crystal & symmetry & functional & unit cell volume (hexagonal axes, 45 atoms) [Å³] \\
\hline
CoNi$_{3}$Si$_{10}$Ti & R3m & PET-OMat-S (machine-learned potential) & 623.4 \\